Simulation summary

r²SCAN+rVV10 with HSE06 band edges gives a film of Pt(001) on ZnTiO<sub>3</sub>(0001) (ilmenite type) an electron barrier of 2.69 eV.

r²SCAN+rVV10 with HSE06 band edges gives a film of NiAl(110) on BaO-terminated BaSnO<sub>3</sub>(001) (cubic perovskite type) an electron barrier of -0.19 eV.

r²SCAN+rVV10 with HSE06 band edges predicts that a film of P-3m1 PtSe<sub>2</sub>(0001) on F-43m BAs(110) (remark: this method failed a lab check: a barrier's change between two metals on one substrate) has an electron barrier of 1.33 eV and a hole barrier of 0.42 eV.

r²SCAN with HSE06 band edges predicts that a Be/6H-SiC(000-1) stack (remark: this method failed its lab check) has an electron barrier of 2.36 eV and a hole barrier of 0.55 eV.

r²SCAN with HSE06 band edges gives a Nb<sub>4</sub>N<sub>5</sub>/Ga<sub>2</sub>AsSb(001) stack (remark: this method failed its lab check) an electron barrier of 0.19 eV and a hole barrier of 0.22 eV.

r²SCAN+rVV10 with HSE06 band edges predicts that a film of Ga(010) on HfO<sub>2</sub>(001) (baddeleyite structure) has an electron barrier of 1.37 eV.

r²SCAN+rVV10 with HSE06 band edges predicts that a film of P6<sub>3</sub>/mmc Ti(0001) on F-43m AlSb(111)B (remark: this method failed a lab check: a barrier's change between two metals on one substrate) has an electron barrier of 1.35 eV and a hole barrier of 0.20 eV. Experimentally, Ti on AlSb has a Schottky barrier for holes of 0.53 eV (p-type).

r²SCAN+rVV10 with HSE06 band edges predicts that a film of Pm-3m MgAu(110) on F-43m AgI(110) (remark: this method failed a lab check: a barrier's change between two metals on one substrate) has an electron barrier of 0.77 eV and a hole barrier of 1.50 eV.

r²SCAN+rVV10 with HSE06 band edges predicts that a film of Cmcm Pd<sub>3</sub>Te<sub>2</sub>(010) on F-43m BP(110) (remark: this method failed a lab check: a barrier's change between two metals on one substrate) has an electron barrier of 1.35 eV and a hole barrier of 0.605 eV.

r²SCAN with HSE06 band edges predicts that a ZrGe/6H-SiC(000-1) stack (remark: this method failed its lab check) has an electron barrier of 0.92 eV and a hole barrier of 1.99 eV.

r²SCAN+rVV10 with HSE06 band edges predicts that a film of Pm-3m RuAl(100) on I-42m Cu<sub>2</sub>ZnSiTe<sub>4</sub>(001) (remark: this method failed a lab check: a barrier's change between two metals on one substrate) has an electron barrier of 0.202 eV and a hole barrier of 0.676 eV.

r²SCAN+rVV10 with HSE06 band edges gives Cmcm CrB(111) on P-3m1 HfS2(0001) (remark: this method failed a lab check: a barrier's change between two metals on one substrate) an electron barrier of 0.24 eV and a hole barrier of 1.60 eV.

r²SCAN+rVV10 with HSE06 band edges predicts that a film of TiN(001) on ScPO<sub>4</sub>(100) (zircon type) has an electron barrier of 1.14 eV.

r²SCAN+rVV10 with HSE06 band edges predicts that a film of Fm-3m Au(111) on Pnna BiTaO<sub>4</sub>(010) (remark: this method failed a lab check: a barrier's change between two metals on one substrate) has an electron barrier of 2.63 eV and a hole barrier of 1.58 eV.

r²SCAN+rVV10 with HSE06 band edges gives Fm-3m Pt(100) on P4/nmm LaOBr(001) (remark: this method failed a lab check: a barrier's change between two metals on one substrate) an electron barrier of 2.01 eV and a hole barrier of 3.01 eV.

r²SCAN+rVV10 with HSE06 band edges predicts that a film of Fm-3m ZrC(100) on P2<sub>1</sub>/c SrBiO<sub>3</sub>(010) (remark: this method failed a lab check: a barrier's change between two metals on one substrate) has an electron barrier of 0.68 eV and a hole barrier of 0.41 eV.

r²SCAN+rVV10 with HSE06 band edges predicts that a film of Fm-3m TiN(100) on P4<sub>2</sub>/mnm ZnSb<sub>2</sub>O<sub>6</sub>(100) (remark: this method failed a lab check: a barrier's change between two metals on one substrate) has an electron barrier of -0.369 eV and a hole barrier of 3.18 eV.

r²SCAN+rVV10 with HSE06 band edges predicts that a film of I4<sub>1</sub>/amd Mo<sub>2</sub>N(001) on P4/nmm PrOBr(001) (remark: this method failed a lab check: a barrier's change between two metals on one substrate; 4f levels left out) has an electron barrier of 1.09 eV and a hole barrier of 4.29 eV.

hybrid DFT (HSE06) predicts that Si→Sb substitution at the Ti<sub>5</sub>Si<sub>3</sub>(0001)/Si(111) junction interface (1.95×10¹⁴/cm²) (remark: a lone dopant may differ; an idealized interface; the same calculation in r2SCAN failed its lab check) has an electron barrier of 0.42 eV and a hole barrier of 0.74 eV.

r²SCAN with HSE06 band edges gives an YSi/GaAs(110) stack (remark: this method failed a lab check: a barrier's change between two contacts on one III–V crystal; this method failed a lab check: a barrier's change between two nitrides or other such compounds on Si or Ge) an electron barrier of 0.62 eV and a hole barrier of 0.61 eV.

r²SCAN with HSE06 band edges gives a NiSi/Si(001) stack, with Zr segregated at the interface (remark: this method failed its lab check) an electron barrier of 0.43 eV and a hole barrier of 0.69 eV.

r²SCAN+rVV10 with HSE06 band edges predicts that a film of P-3m1 PtSe<sub>2</sub>(0001) on Pmn2<sub>1</sub> Cu<sub>2</sub>MgSiS<sub>4</sub>(010) (remark: this method failed a lab check: a barrier's change between two metals on one substrate) has an electron barrier of 2.23 eV and a hole barrier of 0.875 eV.

r²SCAN with HSE06 band edges predicts that RhGe on Ge(110) has an electron barrier of 0.64 eV and a hole barrier of 0.01 eV.

r²SCAN+rVV10 with HSE06 band edges predicts that a film of Cmcm BaPd(010) on Pn-3m Cu<sub>2</sub>O(110) (remark: this method failed a lab check: a barrier's change between two metals on one substrate) has an electron barrier of 0.40 eV and a hole barrier of 1.55 eV.

r²SCAN+rVV10 with HSE06 band edges predicts that Fd-3m TiW(100) [bcc (100)] on Pnma Sr3GeO(010) (remark: this method failed a lab check: a barrier's change between two metals on one substrate) has an electron barrier of 0.73 eV and a hole barrier of -0.07 eV.

r²SCAN+rVV10 with HSE06 band edges gives a film of Fm-3m CoSi<sub>2</sub>(111) on P-3m1 Li<sub>2</sub>CeN<sub>2</sub>(0001) (remark: this method failed a lab check: a barrier's change between two metals on one substrate) an electron barrier of 0.687 eV and a hole barrier of 1.99 eV.

r²SCAN with HSE06 band edges gives a NiAl/Si(111) stack (remark: this method failed its lab check) an electron barrier of 0.61 eV and a hole barrier of 0.51 eV.

r²SCAN+rVV10 with HSE06 band edges predicts that a film of Ni(111) on MgSiN<sub>2</sub>(100) (β-NaFeO2 type) has an electron barrier of 3.26 eV.

r²SCAN with HSE06 band edges predicts that an YAu/ZnO(10-10) stack (remark: this method failed its lab check) has an electron barrier of -0.27 eV and a hole barrier of 2.77 eV.

r²SCAN+rVV10 with HSE06 band edges gives a film of Fd-3m Fe<sub>3</sub>O<sub>4</sub>(110) on P4<sub>2</sub>/mnm MnF<sub>2</sub>(100) (remark: this method failed a lab check: a barrier's change between two metals on one substrate) an electron barrier of 2.33 eV and a hole barrier of 2.49 eV.

r²SCAN with HSE06 band edges gives an InP<sub>3</sub>/6H-SiC(0001) stack (remark: this method failed its lab check) an electron barrier of 0.44 eV and a hole barrier of 2.47 eV.

r²SCAN+rVV10 with HSE06 band edges predicts that Fd-3m HfMo2(111) on F-43m InSb(111)A (remark: this method failed a lab check: a barrier's change between two metals on one substrate) has an electron barrier of -0.02 eV.